Computed values

trigonal KCaSbI6 [P312, #149] by DFT-r2SCAN -> unit-cell volume (9 atoms) 414.9 Å³
orthorhombic KLi2AlF6 [Cmcm, #63] by DFT-r2SCAN -> volume of the unit cell 529.2 Å³, number of atoms in the cell 40
rhombohedral YNbCS [R3m, #160] by DFT-PBEsol -> cell volume V (hexagonal axes, 12 atoms) 184.7 Å³
antifluorite sodium monosulfide [Fm-3m, #225] by revPBE+D3 -> volume of the conventional unit cell 264.5 Å³, number of formula units Z 4, volume per atom 22.04 Å³
PrB3O6 [C2/c] by r2SCAN+rVV10 -> cell volume V (40 atoms) 408.4 Å³, volume per atom 10.21 Å³
half-Heusler LuPdSb [F-43m] by DFT-PBEsol -> cell volume 266.6 Å³, number of formula units Z 4
tetragonal Ag5Al3 [P4/mmm, #123] by DFT-PBEsol -> conventional cell volume (Z = 1) 128.2 Å³
Cs2Zn3SnP4 [Cm] by r2SCAN+rVV10 -> volume of the conventional unit cell 498.4 Å³, number of atoms in the cell 20